First-principles data

[DFT-r2SCAN] YCu2Al5 (space group Immm): E_f = -0.4 eV/atom
[r2SCAN+rVV10] HfIr3(100) [Pm-3m]/Cu2CdSnS4(001) [I-42m] interface (remark: this method failed a lab check: work of separation): work of separation = 2.71 J/m²